Calculations on TiCoGe in No. 189 with PBEsol yield a total spin moment of 0.14 μB per formula unit.
Calculations on NaBe2H5 in No. 150 with r2SCAN yield a net magnetic moment of 0.00 μB per formula unit.
With r2SCAN, we obtain for Co2IrAg in No. 25 (remark: another spin order may be lower) a net magnetic moment of 4.77 μB per formula unit.
With r2SCAN+SOC, we obtain for Ti3PdAg2 in No. 123 (remark: another spin order may be lower) a total spin moment of 3.00 μB per formula unit.
Calculations on CoPd4Zn in P4/mmm with r2SCAN (remark: doubtful: the cell isn't fully relaxed; another spin order may be lower) yield a total spin moment per formula unit of 2.90 μB.
Calculations on Ag2ZnRuO4 in No. 11 with r2SCAN yield a magnetic moment per formula unit of 0.00 μB.
With PBEsol, we obtain for TiRu2NbO8 in Cmmm (remark: another spin order may be lower) a magnetic moment of 1.74 μB/formula unit.
Calculations on WMoIrCo5 in No. 38 with vdW-DF-cx (remark: another spin order may be lower) yield a magnetic moment of 1.55 μB/formula unit.
With r2SCAN+U, we obtain for La4Cu3MoO12 in P63/mmc (remark: the magnetic order is undecided) a net magnetic moment of 0.00 μB per formula unit.
Calculations on Ti2CrS2Se4 in No. 156 with HSE06 (remark: another spin order may be lower) yield a net magnetic moment of 2.28 μB per formula unit.
With r2SCAN, we obtain for La4Si4O13 in No. 4 a magnetic moment per formula unit of 0.00 μB.
With r2SCAN, we obtain for CrCo5 in Cmmm (remark: another spin order may be lower) a total magnetic moment of 10.53 μB per formula unit.
Calculations on LaPt5 in No. 191 with r2SCAN yield a magnetic moment per formula unit of 0.00 μB.
With r2SCAN, we obtain for Rb2Li2SiO4 in No. 2 a total spin moment of 0.00 μB/formula unit.
With r2SCAN, we obtain for Hf3InB4 in P-6m2 a magnetic moment per formula unit of 0.00 μB.
With r2SCAN, we obtain for Y10CoAl3 in No. 194 a total magnetic moment per formula unit of 1.50 μB.